Calculated properties

crystal & space group & system & theory & remark & result \\
\hline
LiCoPtS4 & Imma & - & r2SCAN & - & average volume of lithium atoms by Bader partitioning 3.6 Å3; average volume of cobalt atoms by Bader partitioning 9.2 Å3; average volume of platinum atoms by Bader partitioning 16.1 Å3; average volume of sulfur atoms by Bader partitioning 22.8 Å3 \\
Sc5SbTe5 & P-1, triclinic & V_Te (q = 0) defect (site 3 of 3), 33-atom cell, from the pure elements & HSE06 & doubtful: it includes the strain energy of another functional's geometry & defect formation energy 4.00 eV \\
hexagonal Y2O2S & P-3m1 & at 600 K & r2SCAN & - & lattice heat conductivity 7.4 W/(m K); kL (no isotope scattering) 7.4 W/(m K); lattice thermal conductivity including grain-boundary scattering (100 nm grains) 5.1 W/(m K); thermal diffusivity of the lattice 3.1 mm²/s; isochoric heat capacity Cv 2.40 MJ/(m³ K); heat-capacity-weighted mean anharmonic linewidth relative to frequency (%) 2.5 \\
Li2Ba2ThS5 & C2/m & - & r2SCAN+rVV10 & - & volumetric mass density 4.57 g/cm³; signed distance to the hull of all other phases (positive above) -8 meV/atom; atomisation energy per atom 5.11 eV/atom \\
1T-platinum diselenide & P-3m1, trigonal & +1.5% shear strain between [11-20] and [0001] & rVV10 & - & lowest optical phonon frequency at Γ (imaginary shown as negative) 151.2 cm^-1 \\
RbHf5Ti2N8 & P-6m2, hexagonal & (0001) face & r2SCAN & - & E_vac − EF 2.20 eV \\
Cu7Ag & Fmmm, orthorhombic & - & r2SCAN & - & calculated bandgap 0.00 eV \\
La3AlVSe7 & P63, hexagonal & - & r2SCAN+rVV10 and HSE06 & signs depend on the cell's orientation & piezoelectric constant d14 -1.8 pC/N; piezoelectric constant d15 4.2 pC/N; piezoelectric constant d31 22.6 pC/N; piezoelectric constant d33 -52.3 pC/N \\
Mg3Se2S & Cc & interstitial Se & HSE06 & - & (0/+2) thermodynamic transition level above the valence band edge 0.89 eV; (0/+2) thermodynamic transition level below the conduction band edge 2.96 eV \\
MgHfZr2 & R3m & - & r2SCAN & - & atomic volume 23.1 Å^3/atom \\
lanthanum copper oxyselenide (102)/potassium antimonide (10-11) interface & - & - & r2SCAN+rVV10 & - & work per unit area to separate the interface into two free surfaces 0.60 J/m2; closest atomic contact across the interface 2.65 Å; interface dipole potential step ΔV 1.23 eV \\
nickel monosilicide (001)/Si2CN4 (100) contact & - & - & r2SCAN+rVV10 with HSE06 band edges & this method failed a lab check: a barrier's change between two metals on one substrate & Schottky barrier Φn 3.14 eV; Schottky barrier Φp 2.63 eV \\
Ge5SSe2Te2 & R3m & - & HISS & doubtful: it relaxed to a cell whose proportions differ from the given one's by over 8% & atomic volume 24.8 Å^3/atom \\
BaAg2PtSi & I4mm, tetragonal & - & PBEsol & - & lowest optical phonon frequency at Γ (imaginary shown as negative) 67.80 cm^-1; basal-plane resistivity due to electron-phonon scattering at room temperature 34.77 micro-ohm cm; ρph(300 K) along c 30.02 micro-ohm cm; EPC constant λ 0.547; electron MFP at room temperature 5.051 nm \\
Cu2Hg2Ga2TeS5 & P1 & on the lattice of Cu2Hg2In2TeS5 & PET-OMAD-S (machine-learned potential) & without LO-TO splitting & highest-frequency Γ mode without LO–TO splitting 303 cm^-1 \\
SrZn2GaAl & Imm2, orthorhombic & - & r2SCAN & - & atomic volume 20.2 Å^3/atom \\
PtAgBi6 & R-3 & - & PET-MAD-S 1.6 (machine-learned potential) & doubtful: it relaxed to a cell whose proportions differ from the given one's by over 8% & lowest optical phonon frequency at Γ (imaginary shown as negative) 32.57 cm^-1 \\
MgTa2O6 & P42/mnm & (100) surface & r2SCAN & - & surface energy γ 1.29 J/m2 \\
Pd3Au2In4 & C2/m, monoclinic & - & r2SCAN & - & width of the photon-energy range with hyperbolic dispersion 0.00 eV; mean imaginary part of the interband dielectric function from 800 to 2500 nm 45 \\
Sc4P3S & Pm-3m & - & r2SCAN & metallic, and in good metals electrons carry most of the heat & K/G 1.40; longitudinal wave speed cL 7.74 km/s; sound velocity vT (shear mode) 4.68 km/s; average sound velocity 5.18 km/s; Debye characteristic temperature 583 K; minimal lattice thermal conductivity (k_min) 1.4 W/(m K) \\
Pt5Se4 & P21/c & - & PBEsol & - & critical temperature for superconductivity with Coulomb parameter μ* = 0.10 0.00 K; critical temperature for superconductivity with Coulomb parameter μ* = 0.16 0.00 K \\
MgNi3In2 & Cmmm, orthorhombic & - & r2SCAN & - & avg. Bader charge (Mg) 1.58 e; avg. Bader charge (Ni) -0.66 e; avg. Bader charge (In) 0.21 e \\
ordered Ba0.5Ca0.5O & Pnma, orthorhombic & CB electrons & r2SCAN + SOC & - & Seebeck coefficient S at T = 600 K and doping concentration 1e+18 cm⁻³ -554 μV/K; Seebeck coefficient S at T = 600 K and doping concentration 1e+19 cm⁻³ -356 μV/K; Seebeck coefficient S at T = 600 K and doping concentration 1e+20 cm⁻³ -171 μV/K; Seebeck coefficient S at T = 600 K and doping concentration 1e+21 cm⁻³ -67 μV/K \\
BaPd & Cmcm, orthorhombic & - & r2SCAN & - & critical temperature for superconductivity with Coulomb parameter μ* = 0.10 0.00 K; critical temperature for superconductivity with Coulomb parameter μ* = 0.16 0.00 K \\